Computed values

Task: estimate the BLYP result for AsLuO6Sr2 (No. 225).
Answer: cell volume V 538.3 Å³ and number of atoms in the cell 40

Task: estimate the MACE-MPA-0 (machine-learned potential) result for WTi3N4 (Pmm2).
Answer: unit cell volume 77.86 Å³, number of atoms in the cell 8 and volume per atom 9.732 Å³

Q: What does r2SCAN+rVV10 give for Ba3ClInS4 (No. 140)?
A: The conventional cell volume is 1003 Å³, the number of atoms in the cell is 36 and the volume per atom is 27.86 Å³.

Q: What does PET-MAD-S 1.6 (machine-learned potential) give for Li2SiZn (No. 194)?
A: The unit cell volume (8 atoms) is 126.3 Å³.

Q: What does DFT-PBEsol give for Cd5HgSe6 (No. 157)?
A: The volume of the conventional unit cell is 340.5 Å³, the number of formula units Z is 1 and the volume per atom is 28.38 Å³.

Q: What does DFT-r2SCAN give for PdSn3Y2 (No. 8)?
A: The unit cell volume (Z = 2) is 290.4 Å³.

Q: What does DFT-r2SCAN give for GeIrRuTe3 (No. 29)?
A: The unit cell volume (Z = 4) is 516.2 Å³.

Q: What does r2SCAN+U give for NaNiF3 (Pnma)?
A: The unit-cell volume is 225.8 Å³, the number of formula units Z is 4 and the volume per atom is 11.29 Å³.